PBE predicts that Cu2WSe4 in No. 121 has a volume of 27 Å³/atom. PBE predicts that K2NbWO6 in Fm-3m has a volume of 13 Å³/atom. rigid-ion Morse (force field) gives ordered Mg0.5Zn0.5O in No. 156 (biaxial ε_∥ = -1%, (0001) plane) a volume of 12 Å³/atom. PBE predicts that CaBeSbH in No. 156 has a volume of 17 Å³/atom.